## Y-Mg-Au compound YMg3Au4 (space group #123)
r2SCAN results
ΔE_hull: 35 meV per atom
cohesive energy: 3.55 eV atom⁻¹
density of states at the Fermi level: 0.39 per eV per atom
Sommerfeld constant without mass enhancement: 7.44 mJ/(mol K²)
mass per unit volume: 10.31 g cm⁻³
formation energy with SOC: -0.692 eV atom⁻¹

## hafnium vanadium sulfide (Hf2VS6) (space group #148), +3% biaxial strain in the (0001) plane
PBEsol+DMFT results
electronic specific-heat coefficient γ: 56.268 mJ/(mol K²)